Simulation summary

Task: estimate the r²SCAN+rVV10, harmonic result for orthorhombic SnS (tin(II) sulfide) (Cmcm).
Answer: r2SCAN frequency of the lowest optical mode at Γ (negative values denote imaginary frequencies) 33 cm-1, ω_max(Γ) (r2SCAN, no LO-TO splitting) 348 cm-1, r2SCAN frequency of the softest cell-doubling mode (imaginary shown as negative) -8 cm-1, wavenumber of the largest imaginary mode at the r²SCAN level (written as negative, 0 if absent) -8 cm-1 and maximum phonon wavenumber at the r2SCAN level 353 cm-1

Q: What does r²SCAN+rVV10, harmonic give for ZrTe4 (P21/m)?
A: The r2SCAN frequency of the lowest optical mode at Γ (negative values denote imaginary frequencies) is 31 cm-1, the ω_max(Γ) (r2SCAN, no LO-TO splitting) is 229 cm-1, the r2SCAN frequency of the softest cell-doubling mode (imaginary shown as negative) is -14 cm-1, the wavenumber of the largest imaginary mode at the r²SCAN level (written as negative, 0 if absent) is -14 cm-1 and the maximum phonon wavenumber at the r2SCAN level is 232 cm-1.

Task: estimate the r²SCAN, harmonic result for Tb4PdGa12 (Im-3m).
Answer: r2SCAN frequency of the lowest optical mode at Γ (negative values denote imaginary frequencies) 64 cm-1, ω_max(Γ) (r2SCAN, no LO-TO splitting) 200 cm-1, r2SCAN frequency of the softest cell-doubling mode (imaginary shown as negative) 52 cm-1, wavenumber of the largest imaginary mode at the r²SCAN level (written as negative, 0 if absent) 0 cm-1, maximum phonon wavenumber at the r2SCAN level 201 cm-1 and mean phonon wavenumber at the r²SCAN level 133 cm-1